Ca₂PtSnO₆ [No. 14]
functional: r2SCAN
ΔE_hull: 37 meV atom⁻¹
E_coh: 5.13 eV per atom
mass per unit volume: 6.79 g cm⁻³
energy of formation including the spin-orbit interaction: -2.119 eV per atom

Cd₂Sn₂AsP₃ [No. 5]
functional: r2SCAN+rVV10
EFG Vzz (Cd): 3.29 ×10²¹ V/m²
Cd quadrupolar asymmetry parameter ηQ: 0.38
EFG Vzz (Sn): 0.57 ×10²¹ V/m²
Sn quadrupolar asymmetry parameter ηQ: 0.38
EFG Vzz (As): -15.9 ×10²¹ V/m²
As quadrupolar asymmetry parameter ηQ: 0.67

ScPdAg [No. 63], [010], [100] shear strain component = +3%
functional: r2SCAN+SOC
electronic density of states near the Fermi level (within about 0.2 eV): 0.460 states/eV per atom

VCrCo [No. 129]
functional: r2SCAN
EFG Vzz (V): 0.65 ×10²¹ V/m²
V quadrupolar asymmetry parameter ηQ: 0.00
magnitude of e²qQ/h at the V site: 0.817 MHz
highest-frequency V NQR line: 0.175 MHz
EFG Vzz (Cr): 0.24 ×10²¹ V/m²
Cr quadrupolar asymmetry parameter ηQ: 0.00

a-Ge₀.₃₆Sb₀.₃₂Te₀.₃₂
functional: r2SCAN with HSE06's shift
remark: a learned potential made the glass
refractive index at 1550 nm: 5.199

CdZnSeS [R3m]
functional: r2SCAN
remark: signs depend on the cell's orientation
clamped-ion electro-optic coefficient r33: -4.11 pm/V
clamped-ion electro-optic coefficient r22: 1.03 pm/V
clamped-ion electro-optic coefficient r51: 0.14 pm/V
clamped-ion electro-optic coefficient r13: 0.15 pm/V

Cu5Zn2 [C2/c]
functional: r2SCAN
abs. cross section per particle volume (small sphere in water, 400–700 nm): 24 μm²/μm³
abs. cross section per particle volume (small sphere in water, 700–1350 nm): 1.6 μm²/μm³

Ba₄Pt₃Ga [No. 25]
functional: r2SCAN
interband ε2 at 3 eV: 11
interband ε2 at 5 eV: 4.4

Ti₄C₂AsSe [No. 187]
functional: r2SCAN
resistivity–mean free path product along the worst axis: 25.7 ×10⁻¹⁶ Ω m²

Föppl-structure lithium peroxide, V_Li center, 2c: 1/3, 2/3, 0.25, μi fixed by equilibrium with the host's decomposition phases
functional: r2SCAN with HSE06 band edges
remark: further charges may be stable
defect formation energy at the valence band maximum (q = -1): 2.23 eV

Cs₂ReBr₆ [No. 225]
functional: r2SCAN+rVV10
theoretical band-gap energy: 1.73 eV

Bi₂NiTcO₆ [No. 14]
functional: r2SCAN+U shifted to the HSE06 gap
RI at 589 nm (14° from the c axis): 2.70
index of refraction along b at a wavelength of 589 nm: 2.71
n (λ = 589 nm, E at 21° to a): 2.74

ScPd₅As [No. 123]
functional: r2SCAN
energy below which phonons contribute half of the electrical resistivity at 77 K: 13 meV

NiPd₆InTe [No. 123], double counting: fixed, bands: pbesol, kelvin: 600
functional: PBEsol+DMFT at 600 K with a fixed double counting
percentage of magnetic-ion-derived states at the poorer edge of the DMFT gap Eg, reported as 0 if Eg is zero or set by a wide band: 0.00 %

B6PBi3Sb2 [P3m1]
functional: HSE06
theoretical band-gap energy: 0.58 eV

zinc metagermanate (0001) covered by Ge₄As₂Te₇(0001)
functional: r2SCAN+rVV10
W_sep: 0.52 J/m²
shortest interatomic distance across the interface: 2.77 Å

LiCu₂F₆ [No. 136]
functional: r2SCAN
nearest-neighbour bond length d(Cu–F): 1.91 Å
nearest-neighbour bond length d(Li–F): 2.01 Å

AgCuHgI₄ [No. 16]
functional: HSE06
theoretical minimum direct band gap: 1.68 eV
theoretical band gap with SOC: 1.44 eV
theoretical minimum vertical band gap in the presence of SOC: 1.44 eV

Sr₂IrCu [No. 160]
functional: MACE-MPA-0 (machine-learned potential)
B0: 25 GPa

Fm-3m Al(100) on R-3m CuInO2(01-12)
functional: r2SCAN+rVV10
shortest interatomic distance across the interface: 1.82 Å
interface dipole: 0.286 eV

MgTaRuCu [No. 93]
functional: r2SCAN
average volume per atom: 15.2 Å3/atom

Mn6GaC [R-3]
functional: r2SCAN
average volume per atom: 12.9 Å3/atom

MgMnV4O12 [P1]
functional: r2SCAN+U
average volume per atom: 10.7 Å3/atom

Sc₂PtCu₂ [No. 71]
functional: r2SCAN
remark: metallic, and in good metals electrons carry most of the heat
bulk modulus divided by modulus of rigidity: 3.51
P-wave velocity VP: 4.50 km/s
transverse sound velocity: 2.04 km/s
Debye sound velocity vD: 2.30 km/s
T_Debye: 270 K
theoretical minimum κL: 0.74 W/(m·K)

V5WSi2 [P-4m2]
functional: r2SCAN
DOS(EF): 1.13 per eV per atom

Y7Au2Se2 [Imm2]
functional: r2SCAN
total spin magnetic moment with spin-orbit coupling: 2.88 μB per formula unit

Y₂Tc₂O₇ [No. 227]
functional: HSE06
theoretical minimum direct band gap: 2.92 eV
theoretical band gap with SOC: 2.84 eV

Ba3As2Sb [P-62m]
functional: PBEsol
average volume per atom: 37.1 Å3/atom

Zr₃Bi₅ [No. 191], nonmagnetic calculation
functional: r2SCAN+rVV10
mass per unit volume: 7.69 g cm⁻³
E_coh: 3.96 eV per atom
N(EF): 0.557 per eV per atom

MgNb₂V₂O₈ [No. 5]
functional: r2SCAN+U
modulus of rigidity: 42.4 GPa
E-modulus: 111 GPa
transverse contraction ratio: 0.31
mass per unit volume: 4.38 g cm⁻³
bulk modulus B: 80.2 GPa
universal elastic anisotropy index: 1.5

Nb₆PtGa [No. 139]
functional: r2SCAN
interband ε2 at 3 eV: 19
interband ε2 at 5 eV: 14

AcMgGeBr [No. 166]
functional: r2SCAN+rVV10 shifted to the HSE06 gap
RI at 589 nm (polarization ⊥ c): 3.97
c-axis refractive index at 589 nm: 4.27